First-principles data

## Ti2Ta2CoRu3Al8 (Fmm2, no. 42)
DFT (r2SCAN) results
unit cell volume (64 atoms): 986.9 Å³

## KBaMo6S6 (P-6, no. 174)
DFT-PBEsol results
unit cell volume (14 atoms): 280.2 Å³
volume per atom: 20.01 Å³

## RbTlCl2 (Fm-3m, no. 225)
r²SCAN+rVV10 results
unit cell volume: 452.3 Å³
number of formula units Z: 4

## Zn4SbPN6 (Cm, no. 8)
WC results
unit cell volume (24 atoms): 282.3 Å³
volume per atom: 11.76 Å³

## NbP (I41md, no. 109)
SevenNet-0 (machine-learned potential) results
unit cell volume: 129.6 Å³
number of formula units Z: 4

## CuCrTeO6 (P42nm)
r²SCAN+U results
unit cell volume: 185.8 Å³
number of formula units Z: 2

## K2AuInSb2 (Pmm2, no. 25)
HSEsol results
unit cell volume (Z = 1): 203.2 Å³

## Y2Pd4AlGa3 (Amm2, no. 38)
DFT-PBEsol results
unit cell volume: 357.1 Å³
number of formula units Z: 2
volume per atom: 17.86 Å³

## ZrRuSi (P21/m, no. 11)
PET-MAD-S 1.6 (machine-learned potential) results
unit cell volume (Z = 6): 288.5 Å³

## Cd2ZnS3 (P3m1, no. 156)
DFT-PBE results
unit cell volume: 143.5 Å³
number of atoms in the cell: 6

## HgO (P63mc, no. 186)
hybrid DFT (HSE06) results
remark: doubtful: it relaxed to a cell whose proportions differ from the given one's by over 8%
unit cell volume: 70.01 Å³
number of formula units Z: 2
volume per atom: 17.50 Å³

## Zr2GeSiO8 (Pm, no. 6)
DFT-PBE results
unit cell volume: 131.7 Å³
number of formula units Z: 1
volume per atom: 10.97 Å³

## PtSnS2Se (C2/m, no. 12)
optB88-vdW results
unit cell volume (Z = 4): 511.1 Å³
volume per atom: 25.55 Å³

## ordered Ga0.125Al0.875Sb0.25As0.75 (Pmm2, no. 25)
hybrid DFT (HSE06) results
unit cell volume (16 atoms): 391.0 Å³

## TaRhRu (P63/mmc, no. 194)
DFT (r2SCAN) results
unit cell volume: 90.23 Å³
number of formula units Z: 2
volume per atom: 15.04 Å³

## La3CuZn3 (Imm2, no. 44)
DFT (r2SCAN) results
unit cell volume (Z = 2): 343.4 Å³

## Ca2NiCd (Cmcm, no. 63)
DFT (r2SCAN) results
unit cell volume: 390.2 Å³
number of formula units Z: 4

## Ca4SnGeS6 (C2/m)
hybrid DFT (HSE06) results
unit cell volume: 552.4 Å³
number of formula units Z: 2

## Eu(BF4)2 (C2/m, no. 12)
DFT (r2SCAN) results
unit cell volume: 253.2 Å³
number of formula units Z: 2

## RuCo2 (P-3m1, no. 164)
DFT-PBEsol results
remark: not the ground state
unit cell volume: 34.48 Å³
number of formula units Z: 1

## wurtzite ZnTe (P63mc)
CHGNet 0.3.0 (machine-learned potential) results
unit cell volume: 118.6 Å³
number of atoms in the cell: 4

## alpha-Zr2N2S
DFT (r2SCAN) results
unit cell volume (5 atoms): 73.00 Å³

## Hf2Ti2IrCu (P4/mmm)
DFT (r2SCAN) results
unit cell volume (6 atoms): 101.4 Å³

## Hf2GaN (R-3m)
DFT-PBEsol results
unit cell volume (hexagonal axes): 180.8 Å³
number of atoms in the cell: 12